## KYbP2O7·2H2O [P21/c]
r2SCAN results
total magnetic moment: 1.00 μB per formula unit

## Tc3Ir [P63/mmc]
r2SCAN results
total magnetic moment: 0.00 μB per formula unit

## Ti9Si12Se2S [Imm2]
r2SCAN results
total magnetic moment: 0.00 μB per formula unit

## RuCoCuAl [P4mm]
r2SCAN results
remark: another spin order may be lower
total magnetic moment: 2.17 μB per formula unit

## LaMnZn2 [P4/mmm]
PBE results
remark: another spin order may be lower
total magnetic moment: 3.26 μB per formula unit

## Sc3TlO [Pm-3m]
r2SCAN+rVV10 results
total magnetic moment: 0.00 μB per formula unit

## chromium ditelluride [Pnnm]
HSE06 results
remark: not the ground state
total magnetic moment: 0.00 μB per formula unit

## Ba6AuIn2 [P21/c]
r2SCAN results
total magnetic moment: 1.07 μB per formula unit